When monoclinic NaFeSe2O8 (C2/m) (at 300 K) is calculated with r2SCAN+U, the κ-weighted median phonon group velocity for transport along the most conductive direction is 2.5 km/s and the κ-weighted median phonon lifetime for transport along the most conductive direction is 2.3 ps.

When BaPdO3 (P63cm) (at 600 K) is calculated with r2SCAN, the κ-weighted median phonon group velocity for transport along the most conductive direction is 5.3 km/s and the κ-weighted median phonon lifetime for transport along the most conductive direction is 1.9 ps.

When monoclinic Rh3Mg2O8 (C2/m) (at 300 K) is calculated with r2SCAN, the κ-weighted median phonon group velocity for transport along the most conductive direction is 2.7 km/s and the κ-weighted median phonon lifetime for transport along the most conductive direction is 9.4 ps.

When triclinic Ti2O9P2 (P-1) (at 300 K) is calculated with r2SCAN, the median velocity of the phonons responsible for heat conduction is 2.8 km/s.

We ran r2SCAN on orthorhombic Lu2BaO4 (Pnma) (at 600 K) and found that its κ-weighted median phonon group velocity for transport along the most conductive direction is 2.0 km/s and its κ-weighted median phonon lifetime for transport along the most conductive direction is 3.5 ps.

When skutterudite Os4ThAs12 (at 300 K) is calculated with r2SCAN, the median velocity of the phonons responsible for heat conduction is 2.4 km/s.

We ran r2SCAN+rVV10 on tetragonal Fe2RaSe4 (I4/m) (at 600 K) and found that its median vg (heat carriers, lowest-κ direction) is 1.5 km/s and its median lifetime of heat-carrying phonons along the direction of lowest thermal conductivity is 4.7 ps.

When trigonal Ta2BaO6 (P-31m) (at 600 K) is calculated with r2SCAN, the median vg (heat carriers, lowest-κ direction) is 1.3 km/s and the median lifetime of heat-carrying phonons along the direction of lowest thermal conductivity is 3.5 ps.

When hexagonal CrBeDy3S7 (P6_3) (at 600 K) is calculated with r2SCAN, the κ-weighted median phonon group velocity for transport along the most conductive direction is 2.0 km/s and the κ-weighted median phonon lifetime for transport along the most conductive direction is 5.7 ps.

We ran r2SCAN+rVV10 on trigonal AlGeTe3 (P-31m) (at 600 K) and found that its median vg (heat carriers, lowest-κ direction) is 1.3 km/s and its median lifetime of heat-carrying phonons along the direction of lowest thermal conductivity is 27 ps.

When monoclinic AsP5 (Cm) (at 600 K) is calculated with r2SCAN+rVV10, the median vg (heat carriers, lowest-κ direction) is 1.5 km/s and the median lifetime of heat-carrying phonons along the direction of lowest thermal conductivity is 22 ps.

When Cs2LiAsO4 (Cmc21) (at 300 K) is calculated with r2SCAN, the median vg (heat carriers, lowest-κ direction) is 1.2 km/s and the median lifetime of heat-carrying phonons along the direction of lowest thermal conductivity is 7.8 ps.

We ran r2SCAN+rVV10 on hexagonal Y2TlCsS4 (P-6m2) (at 600 K) and found that its median vg (heat carriers, lowest-κ direction) is 2.2 km/s and its median lifetime of heat-carrying phonons along the direction of lowest thermal conductivity is 20 ps.

When BaGeSiS4 (P21/m) (at 600 K) is calculated with r2SCAN+rVV10, the κ-weighted median phonon group velocity for transport along the most conductive direction is 1.8 km/s and the κ-weighted median phonon lifetime for transport along the most conductive direction is 4.2 ps.

When tetragonal AcOBr (P4/nmm) (at 300 K) is calculated with r2SCAN, the κ-weighted median phonon group velocity for transport along the most conductive direction is 1.6 km/s and the κ-weighted median phonon lifetime for transport along the most conductive direction is 11 ps.

When monoclinic YNaSiS4 (P2_1) (at 300 K) is calculated with r2SCAN, the κ-weighted median phonon group velocity for transport along the most conductive direction is 2.1 km/s and the κ-weighted median phonon lifetime for transport along the most conductive direction is 3.5 ps.

We ran r2SCAN+U on KV(SO4)2 (R-3) (at 600 K) and found that its κ-weighted median phonon group velocity for transport along the most conductive direction is 2.3 km/s and its κ-weighted median phonon lifetime for transport along the most conductive direction is 0.70 ps.

When monoclinic As2Te5 (C2/m) (at 300 K) is calculated with r2SCAN+rVV10, the κ-weighted median phonon group velocity for transport along the most conductive direction is 1.4 km/s and the κ-weighted median phonon lifetime for transport along the most conductive direction is 6.1 ps.

When tetragonal Bi2TbO4Cl (P4/mmm) (at 300 K) is calculated with r2SCAN, the median vg (heat carriers, lowest-κ direction) is 1.2 km/s and the median lifetime of heat-carrying phonons along the direction of lowest thermal conductivity is 25 ps.

We ran r2SCAN+rVV10 on rhombohedral In4HgP4S (R3m) (at 300 K) and found that its κ-weighted median phonon group velocity for transport along the most conductive direction is 1.4 km/s and its κ-weighted median phonon lifetime for transport along the most conductive direction is 16 ps.

We ran r2SCAN+rVV10 on monoclinic GeS (P2_1/m) (at 300 K) and found that its κ-weighted median phonon group velocity for transport along the most conductive direction is 2.0 km/s and its κ-weighted median phonon lifetime for transport along the most conductive direction is 6.4 ps.

When In2Se5 (Cc) (at 300 K) is calculated with r2SCAN+rVV10, the median vg (heat carriers, lowest-κ direction) is 0.73 km/s and the median lifetime of heat-carrying phonons along the direction of lowest thermal conductivity is 17 ps.

When rhombohedral Li3VO4·6H2O (R3) (at 300 K) is calculated with r2SCAN, the median velocity of the phonons responsible for heat conduction is 2.8 km/s.

We ran r2SCAN+rVV10 on monoclinic SiS2O8 (C2/m) (at 300 K) and found that its κ-weighted median phonon group velocity for transport along the most conductive direction is 5.2 km/s and its κ-weighted median phonon lifetime for transport along the most conductive direction is 2.1 ps.